{"compound": "Cu2LaCaO4", "space_group": "Pmma, No. 51", "method": "HSE06", "total magnetic moment [μB/formula unit]": 0.00}
{"compound": "GeN2S2O8F6", "space_group": "P21/c, No. 14", "method": "rev-vdW-DF2", "total spin moment per formula unit [μB]": 0.00}
{"compound": "Pb16HfTi15O48", "space_group": "Fm-3m", "method": "r²SCANh", "magnetic moment [μB per formula unit]": 0.00}
{"compound": "TaCo", "space_group": "Pm-3m", "method": "PBEsol", "remark": "not the ground state", "net moment [μB/formula unit]": 1.58}